[r2SCAN+U+rVV10 shifted to the HSE06 gap] monoclinic MnSnBr₄ (C2/m, No. 12): long-wavelength refractive index = 2.17, high-frequency dielectric constant = 4.71, index of refraction n for 589 nm light = 2.28, zero-frequency electronic birefringence Δn(0) = 0.149, birefringence Δn at 589 nm = 0.175, Vd = 14
[r2SCAN] orthorhombic Sc₃Fe₂Si₃ (Cmcm, No. 63): highest magnetic moment on any atom = 1.81 μ_B, saturation magnetisation μ_0M_s = 0.00 T, magnitude of the spin polarisation of the Fermi-level density of states = 0.00 %, energy change from FM to the most stable non-FM ordering = -85 meV per magnetic atom
[r2SCAN] TiO (P-62m), +1.5% biaxial strain in the (0001) plane (remark: without LO-TO splitting): highest optical phonon frequency at Γ = 560 1/cm
[r2SCAN] monoclinic Sc₅SbSe₅ (C2/m, No. 12): calculated band gap in the presence of spin-orbit coupling = 0.00 eV
[HSE06] hexagonal WSi₂: electron complexity factor (HSE06) = 2.8, HSE06 electron effective mass along the lightest direction = 0.36 m_0, largest principal electron effective mass (HSE06) = 0.46 m_0, minimum same-k energy spacing from the lowest conduction band to the next near the conduction band minimum in HSE06 = 0.68 eV, assured HSE06 conduction-band complexity factor = 2.7, assured electron density-of-states effective mass (HSE06) = 0.82 m_0
[r2SCAN] tetragonal TiAgAl₂ (P4/mmm, No. 123): N(EF) = 0.54 per eV per atom
[r2SCAN] monoclinic Cu₂AgAu (Cm, No. 8): zz component of the Ag electric-field-gradient tensor in its principal axis system = -1.85 ×10²¹ V/m², EFG asymmetry parameter η at the Ag site = 0.30
[r2SCAN+rVV10] monoclinic Ni₂TiS₃ (P2₁/m, No. 11): d ln μ/d ln V of the magnetic moment μ = 1.16, modulus of hydrostatic compression = 34.0 GPa
[r2SCAN] Sr₂MnReO₆ double perovskite(010), terminated by O over O: local magnetic moment of the topmost Mn atoms = 3.74 μ_B, local magnetic moment of the topmost Re atoms = 0.22 μ_B
[r2SCAN] monoclinic Ca₆MgAg₅ (P2/m, No. 10): Im ε_inter at ħω = 3 eV = 4.4, Im ε_inter at ħω = 5 eV = 2.9
[r2SCAN] monoclinic RbSeO₂Cl (P2₁/m, No. 11): zz component of the Cl electric-field-gradient tensor in its principal axis system = 14.2 ×10²¹ V/m², EFG asymmetry parameter η at the Cl site = 0.09, Cl quadrupolar coupling magnitude = 28.1 MHz, highest Cl NQR frequency = 14.1 MHz, zz component of the O electric-field-gradient tensor in its principal axis system = 11.6 ×10²¹ V/m², EFG asymmetry parameter η at the O site = 0.81
[r2SCAN] MgTi2O5 (Cmcm), at 300 K: third-order anharmonic force in classically sampled thermal configurations as a percent of the harmonic force = 15, 100 × τ_4ph⁻¹/τ_total⁻¹ for heat-carrying modes = 25, percent of lattice heat conduction due to interband phonon tunneling = 13
[r2SCAN] tetragonal Ti₃TaRh₂ (P4/mmm, No. 123): zz component of the Ta electric-field-gradient tensor in its principal axis system = 27.9 ×10²¹ V/m², EFG asymmetry parameter η at the Ta site = 0.00, Ta quadrupolar coupling magnitude = 2139 MHz, highest Ta NQR frequency = 458 MHz, zz component of the Rh electric-field-gradient tensor in its principal axis system = -5.76 ×10²¹ V/m², EFG asymmetry parameter η at the Rh site = 0.00
[r2SCAN+rVV10] AgAlTe₂(103) on AgInSe₂(103), coincidence cell 3 (remark: not checked against measurements): VBM of the film relative to the substrate = 0.33 eV, CBM of the film relative to the substrate = 1.57 eV
[r2SCAN+rVV10] orthorhombic CaY₂Te₄ (Imma, No. 74): b-axis hole effective mass = 0.48 m_0, hole mass parallel to the c-axis = 0.68 m_0, a-axis hole mass mh,a = 0.76 m_0
[r2SCAN] trigonal MgGeF₆ (P312, No. 149): atomic volume = 11.0 Å³/atom